Calculated properties

ScNi2Si2 (space group #139) was studied in GGA-PBEsol, where its volume of the unit cell (10 atoms) equals 135.7 Å³.
Within r2SCAN+rVV10, InC2 (space group #14) is found to have a cell volume V (Z = 24) of 1053 Å³.
RbAuCO3 (space group #51) was studied in HSE06+D3, where its unit cell volume (12 atoms) equals 192.7 Å³.
Within PET-OMAD-S+D3(BJ) (machine-learned potential), BaSeSO6 (space group #146) is found to have a cell volume V (hexagonal axes) of 598.1 Å³, a number of atoms in the cell of 27 and a volume per atom of 22.15 Å³.
TiTaHfAl5 (space group #123) was studied in HSE06 hybrid DFT, where its conventional cell volume (Z = 1) equals 133.2 Å³ and its volume per atom equals 16.65 Å³.
Within rVV10, alpha-tetrathiafulvalene (C6H4S4) is found to have a cell volume V of 380.2 Å³ and a number of formula units Z of 2.
Within r2SCAN meta-GGA, quaternary Heusler MnCoNiSn (space group F-43m) is found to have a unit cell volume of 220.3 Å³, a number of atoms in the cell of 16 and a volume per atom of 13.77 Å³.
Pb5HgS3Te3 (space group #156) was studied in GGA-PBEsol, where its volume of the conventional unit cell equals 340.3 Å³, its number of formula units Z equals 1 and its volume per atom equals 28.35 Å³.
CGeSi4 (space group #44) was studied in GGA-PBEsol, where its unit cell volume equals 199.8 Å³ and its number of atoms in the cell equals 12.
Re2MoSe2Te4 (space group #156) was studied in rVV10, where its conventional cell volume (Z = 1) equals 231.2 Å³.
Within GGA-PBE, phosphoryl fluoride (space group #164) is found to have a unit cell volume (Z = 2) of 187.1 Å³.
Within GFN1-xTB (tight binding), Ga5AlP6 (space group #157) is found to have a volume of the unit cell of 267.8 Å³ and a number of formula units Z of 1.
Within r2SCAN meta-GGA, TiFeRhAl (space group F-43m) is found to have a cell volume V (16 atoms) of 208.0 Å³.
Within r2SCAN meta-GGA, Pt3PbSn5 (space group #64) is found to have a volume of the unit cell (Z = 8) of 1655 Å³.
Within r2SCAN meta-GGA, TaNbZn (space group #65) is found to have a unit cell volume of 199.6 Å³ and a number of formula units Z of 4.
Within r2SCAN meta-GGA, TaIrB3 (space group #63) is found to have a unit cell volume (Z = 4) of 190.6 Å³ and a volume per atom of 9.530 Å³.